Task: estimate the PET-MAD-S 1.6 (machine-learned potential) result for tetragonal P$_{2}$PbZn (P$\bar{4}$m2).
Answer: unit cell volume (4 atoms) 96.10 Å³

Task: estimate the EAM (force field) result for orthorhombic Co$_{2}$PdPt (Pmmm).
Answer: unit cell volume (Z = 1) 51.87 Å³ and volume per atom 12.97 Å³

Task: estimate the r2SCAN result for AlN (F-43m).
Answer: unit cell volume (Z = 4) 83.32 Å³

Q: What does r2SCAN give for monoclinic Fe$_{3}$Mn$_{2}$Sb$_{4}$ (C2/m)?
A: The unit cell volume is 345.2 Å³ and the number of atoms in the cell is 18.

Q: What does PBE give for TiN (titanium nitride)?
A: The unit cell volume (8 atoms) is 76.62 Å³ and the volume per atom is 9.578 Å³.

Q: What does PBEsol give for monoclinic AlInSe$_{2}$ (Cc) (remark: doubtful: it relaxed to a cell whose proportions differ from the given one's by over 8%)?
A: The unit cell volume is 413.5 Å³ and the number of formula units Z is 4.

Task: estimate the r2SCAN result for SnZn4Te5 (P3m1).
Answer: unit cell volume 627.5 Å³ and number of formula units Z 2

Q: What does r2SCAN give for monoclinic S$_{2}$Sb$_{3}$Se$_{2}$ (C2/m)?
A: The unit cell volume (14 atoms) is 409.7 Å³.

Task: estimate the r2SCAN result for tetragonal GaNaO$_{4}$Pb$_{2}$ (I$\bar{4}$2m).
Answer: unit cell volume (16 atoms) 278.6 Å³

Q: What does r2SCAN give for PbMgO3 (R3c)?
A: The unit cell volume (hexagonal axes, 30 atoms) is 361.8 Å³.

Task: estimate the AM05 result for rhombohedral CdLi$_{4}$N$_{2}$ (R$\bar{3}$m).
Answer: unit cell volume (hexagonal axes) 232.6 Å³, number of atoms in the cell 21 and volume per atom 11.07 Å³

Task: estimate the r2SCANh result for Mg4TeSe2S (Pmn21).
Answer: unit cell volume 430.4 Å³ and number of atoms in the cell 16

Task: estimate the MEAM (force field) result for orthorhombic MoPt$_{3}$ (Pmmm).
Answer: unit cell volume 59.58 Å³ and number of atoms in the cell 4

Q: What does PBEsol give for CsRb2Cr3Se6 (Cm)?
A: The unit cell volume is 583.8 Å³ and the number of atoms in the cell is 24.

Q: What does GFN1-xTB (tight binding) give for orthorhombic titanium molybdenum rhenium sulfide (TiMo2ReS8) (Imm2) (remark: doubtful: it relaxed to a cell whose proportions differ from the given one's by over 8%)?
A: The unit cell volume (24 atoms) is 409.5 Å³ and the volume per atom is 17.06 Å³.

Task: estimate the r2SCAN+rVV10 result for tetragonal In$_{2}$Sb$_{4}$SnZn (P$\bar{4}$2c).
Answer: unit cell volume 525.3 Å³, number of formula units Z 2 and volume per atom 32.83 Å³